Simulation summary

* β-Ga$_{2}$O$_{3}$(001) with a W overlayer: r2SCAN with HSE06 band edges (remark: this method failed its lab check) n-type barrier height 0.20 eV, p-type barrier height 3.98 eV; vs observed: W on Ga2O3 (β): Schottky barrier for electrons 1.05 eV (unintentionally doped, e-beam evaporated contact, ideality factor 2.68, I-V)
* Cs$_{2}$Mn(SO$_{4}$)F$_{3}$ (P2$_{1}$/c, #14): r2SCAN+U (remark: without LO-TO splitting) highest optical phonon frequency at Γ 1229 cm⁻¹
* IrSn$_{2}$ (Fm$\bar{3}$m, #225): r2SCAN0 E$_{f}$ -0.41 eV/atom
* EuGa$_{2}$Br$_{8}$ (C2/m, #12): r2SCAN+rVV10 electron effective mass at 10° from the normal to the bc plane 0.32 m_e, effective mass m$_{n}$* for electrons 10° away from the c axis 0.54 m_e, electron effective mass along b 0.58 m_e
* TlH$_{3}$Cl$_{6}$ (R3m, #160): r2SCAN+rVV10 ab-plane hole mass 5.5 m_e, effective hole mass along the crystallographic c axis 4.4 m_e
* Fe3OF5 (Cmmm): r2SCAN+U G 38.7 GPa, Young's modulus E 105 GPa, Poisson ratio 0.36, density 4.35 g/cm^3, bulk modulus −V(∂P/∂V) 122 GPa, elastic anisotropy index Aᵁ 1.8
* YF3 (Pnma), Fe migration by the interstitial mechanism, orthorhombic, charge +3, unpaired electrons: 5: HSE06 hybrid DFT energy barrier for migration along [0 1 0] 1.78 eV
* CsBiGeS$_{4}$ (P2$_{1}$/c, #14): HSE06 hybrid DFT calculated band gap 2.58 eV; vs observed: CsBiGeS4 (monoclinic): band gap 2.28 eV
* La$_{5}$Ga$_{2}$Al (I4/mcm, #140): r2SCAN meta-GGA ρλ along the worst axis 51.2 ×10⁻¹⁶ Ω m², degree of spin polarization of the current 6 %
* Cmcm ScGe(010) on P4/mmm MnIr(110): r2SCAN+rVV10 W$_{sep}$ 3.77 J/m^2, closest atomic contact across the interface 2.52 Å, contact potential difference -2.17 eV
* CeNiGe (P6$_{3}$/mmc, #194): r2SCAN meta-GGA unsigned quadrupole coupling constant (QCC) of Ge 10.0 MHz, frequency of the uppermost Ge NQR line 1.67 MHz
* Sc$_{6}$AsSe$_{3}$S$_{2}$ (C2/m, #12): r2SCAN meta-GGA principal component of the electric field gradient at the arsenic site -0.32 ×10²¹ V/m², asymmetry parameter η of the As EFG tensor 0.98, unsigned quadrupole coupling constant (QCC) of As 2.42 MHz, frequency of the uppermost As NQR line 1.39 MHz, principal component of the electric field gradient at the sulfur site -0.12 ×10²¹ V/m², asymmetry parameter η of the S EFG tensor 0.75
* W$_{2}$RuAl$_{3}$ (R$\bar{3}$m, #166): OFR2 electronic density of states near the Fermi level (within about 0.2 eV) 0.503 states/eV per atom
* Sc4Ru2RhIn (R-3m): r2SCAN meta-GGA G 43.2 GPa, Young's modulus E 116 GPa, Poisson ratio 0.35, density 7.05 g/cm^3, bulk modulus −V(∂P/∂V) 128 GPa, elastic anisotropy index Aᵁ 0.35
* VWSe$_{2}$Te$_{2}$ (P3m1, #156), at the lattice parameters of TaWSe$_{2}$Te$_{2}$: r2SCAN meta-GGA electronic density of states near the Fermi level (within about 0.2 eV) 0.124 states/eV per atom, spin polarisation near the Fermi level 73.10 %, maximum spin magnetic moment on a single atom 1.209 μB
* Ba(IO$_{3}$)F (P2$_{1}$/c, #14): r2SCAN+rVV10 avg. Bader vol. (Ba) 23.1 Å³, avg. Bader vol. (I) 16.3 Å³, avg. Bader vol. (O) 15.0 Å³, avg. Bader vol. (F) 14.2 Å³
* Mg2CdZnTe4 (P-4m2), at 3 GPa: PBE0 calculated smallest valence-to-conduction band gap at the same k-point 3.305 eV
* BaSr3Zr4O12 (Amm2): LAK calculated smallest valence-to-conduction band gap at the same k-point 4.204 eV
* SrPd$_{3}$ (R$\bar{3}$m, #166): r2SCAN meta-GGA ρλ along the worst axis 35.1 ×10⁻¹⁶ Ω m²
* Pd2Al (Pnma), Pt substituting for Pd (site 2 of 2), 1 in 16: DFT (PBEsol) electronic density of states near the Fermi level (within about 0.4 eV) 0.357 states/eV per atom
* BiPt$_{3}$O$_{8}$ (P6$_{3}$mc, #186), temp. 300 K: r2SCAN meta-GGA frequency below which phonons contribute 50% of κ$_{L}$ in 100 nm grains 72 cm⁻¹, frequency below which phonons contribute 90% of κ$_{L}$ in 100 nm grains 213 cm⁻¹
* melt-quenched amorphous 61.1SnO$_{2}$-14.6In$_{2}$O$_{3}$-12.5Ga$_{2}$O$_{3}$-11.8Al$_{2}$O$_{3}$ (mol%): r2SCAN+rVV10 (remark: a learned potential made the glass) mean Born effective charge (BEC) on aluminum atoms 2.91 e, mean Born effective charge (BEC) on gallium atoms 3.05 e, mean Born effective charge (BEC) on indium atoms 3.29 e, mean Born effective charge (BEC) on oxygen atoms -2.03 e, mean Born effective charge (BEC) on tin atoms 4.01 e
* Zr2TiNi4Sb4 (I-42m): r2SCAN meta-GGA 298 K rms displacement ⟨u_c²⟩^(1/2) of zirconium atoms 0.062 Å, √⟨u_⊥c²⟩ of Zr at 298 K 0.063 Å, 298 K rms displacement ⟨u_c²⟩^(1/2) of titanium atoms 0.072 Å, √⟨u_⊥c²⟩ of Ti at 298 K 0.069 Å, 298 K rms displacement ⟨u_c²⟩^(1/2) of nickel atoms 0.072 Å, √⟨u_⊥c²⟩ of Ni at 298 K 0.071 Å
* Sc$_{3}$Co$_{2}$Ge$_{7}$ (Cmmm, #65): r2SCAN meta-GGA number of electrons in occupied 4p states per Ge atom 2.8, barycentre of the filled part of the Ge 4p band referenced to the Fermi energy -3.83 eV
* Pm2Ni3OsGe4 (P-4m2): r2SCAN meta-GGA density of states at the Fermi level with spin-orbit coupling 0.36 per eV per atom
* Hf$_{2}$ZrIn$_{3}$ (Cmmm, #65): r2SCAN meta-GGA intraband plasma frequency 4.87 eV, Fermi velocity v$_{F}$ (rms) 5.97 ×10⁵ m/s, interconnect figure of merit ρλ 12.8 ×10⁻¹⁶ Ω m², smallest intraband plasma frequency 4.26 eV, largest intraband plasma frequency 5.27 eV, resistivity × MFP along the best axis 11.1 ×10⁻¹⁶ Ω m²
* HfRhSn (P$\bar{6}$2m, #189): r2SCAN meta-GGA imaginary part of the interband dielectric function at 0.5 eV 4.0, imaginary part of the interband dielectric function at 0.75 eV 9.8, imaginary part of the interband dielectric function at 1 eV 14, imaginary part of the interband dielectric function at 1.25 eV 26, imaginary part of the interband dielectric function at 1.5 eV 18, imaginary part of the interband dielectric function at 2 eV 20
* Ba$_{2}$PbMnO$_{6}$ (P$\bar{3}$m1, #164), ↑↑↓ spin order: optPBE-vdW (remark: doubtful) E − E(FM start) -29.26 meV per Mn atom
* Rb$_{2}$Sr$_{2}$(CO$_{3}$)$_{3}$ (I2$_{1}$3, #199): r2SCAN meta-GGA (remark: without LO-TO splitting) highest optical phonon frequency at Γ 1503 cm⁻¹
* U$_{2}$Ga$_{3}$Al (P6$_{3}$/mmc, #194): r2SCAN meta-GGA ρλ along the worst axis 39.6 ×10⁻¹⁶ Ω m²
* Ba$_{3}$O$_{2}$Te (Immm, #71): r2SCAN+rVV10 cell volume per atom 28.4 Å³/atom
* RbCuPuCl$_{5}$ (C2/c, #15): r2SCAN+U avg. Bader vol. (Rb) 29.4 Å³, avg. Bader vol. (Cu) 15.4 Å³, avg. Bader vol. (Pu) 20.7 Å³, avg. Bader vol. (Cl) 34.4 Å³